Calculated properties

## manganese niobium nitride (MnNb35N18) (Cm, no. 8)
DFT-r2SCAN results
net spin moment: 0.00 Bohr magnetons per atom